Formula  Space group  Method  Result
VOBr (vanadium(III) oxide bromide)  R-3, no. 148  DFT (PBE)  volume of the conventional unit cell (hexagonal axes, 54 atoms) 1176 Å³; volume per atom 21.78 Å³
Al3PSe3  Cmc21  r2SCAN meta-GGA  volume of the conventional unit cell (28 atoms) 659.4 Å³